DFT results

Formula  Space group  Method  Result
MgScB$_4$  P6/mmm  DFT (r2SCAN)  elastic stiffness constant C$_{11}$ 493 GPa; elastic stiffness constant C$_{12}$ 42.5 GPa; elastic stiffness constant C$_{13}$ 35.0 GPa; elastic stiffness constant C$_{33}$ 346 GPa; elastic stiffness constant C$_{44}$ 84.9 GPa
Pt$_3$La$_2$Ge  Pmm2  DFT (r2SCAN)  elastic stiffness constant C$_{44}$ 4.7 GPa; elastic stiffness constant C$_{55}$ 26.1 GPa; elastic stiffness constant C$_{66}$ 28.3 GPa
Ti$_3$Y$_4$GeO$_{14}$  R$\bar{3}$m  DFT (r2SCAN)  elastic stiffness constant C$_{11}$ 353 GPa; elastic stiffness constant C$_{12}$ 128 GPa; elastic stiffness constant C$_{13}$ 132 GPa; elastic stiffness constant C$_{33}$ 374 GPa; elastic stiffness constant C$_{44}$ 116 GPa; elastic stiffness constant C$_{14}$ -7.6 GPa
Al$_3$PdCa$_3$  C2/m  DFT (r2SCAN)  elastic stiffness constant C$_{46}$ 5.3 GPa
YCa$_3$Se$_4$  Cmmm  r2SCAN+rVV10  elastic stiffness constant C$_{11}$ 111 GPa; elastic stiffness constant C$_{12}$ 18.8 GPa; elastic stiffness constant C$_{13}$ 53.8 GPa; elastic stiffness constant C$_{22}$ 147 GPa; elastic stiffness constant C$_{23}$ 18.4 GPa; elastic stiffness constant C$_{33}$ 112 GPa
C$_{21}$H$_{19}$N$_3$O$_4$  P1  r2SCAN+rVV10  elastic stiffness constant C$_{11}$ 19.4 GPa; elastic stiffness constant C$_{12}$ 9.8 GPa; elastic stiffness constant C$_{13}$ 11.2 GPa; elastic stiffness constant C$_{22}$ 21.4 GPa; elastic stiffness constant C$_{23}$ 14.2 GPa; elastic stiffness constant C$_{33}$ 17.0 GPa
Mo$_2$Nb$_6$Ta  C2/m  DFT (r2SCAN)  elastic stiffness constant C$_{11}$ 279 GPa; elastic stiffness constant C$_{12}$ 143 GPa; elastic stiffness constant C$_{13}$ 157 GPa; elastic stiffness constant C$_{22}$ 299 GPa; elastic stiffness constant C$_{23}$ 156 GPa; elastic stiffness constant C$_{33}$ 270 GPa
GaPdNb$_6$  Pm$\bar{3}$  DFT (r2SCAN)  elastic stiffness constant C$_{11}$ 320 GPa; elastic stiffness constant C$_{12}$ 116 GPa; elastic stiffness constant C$_{44}$ 57.0 GPa